r2SCAN, harmonic run on Sc3GeSe2 (space group Immm) finished: phonon cutoff frequency from r2SCAN = 256 1/cm, r2SCAN minimum phonon frequency ω_min over cell-doubling modes (< 0 if imaginary) = 74 1/cm, high-to-low edge ratio of the lowest-lying vibrational band gap at the r2SCAN level (1 if no gap opens) = 1, r2SCAN rms vibrational amplitude of Ge per Cartesian direction at 0 K = 0.039 Å, average vibrational frequency of Ge (r2SCAN) = 180 1/cm, Ge-sublattice mean force constant at the r2SCAN level = 155 N/m
r2SCAN, harmonic run on Zn3InGaO6 (space group R3m) finished: phonon cutoff frequency from r2SCAN = 673 1/cm, r2SCAN minimum phonon frequency ω_min over cell-doubling modes (< 0 if imaginary) = 30 1/cm, high-to-low edge ratio of the lowest-lying vibrational band gap at the r2SCAN level (1 if no gap opens) = 1, r2SCAN rms vibrational amplitude of In per Cartesian direction at 0 K = 0.033 Å, average vibrational frequency of In (r2SCAN) = 175 1/cm, In-sublattice mean force constant at the r2SCAN level = 268 N/m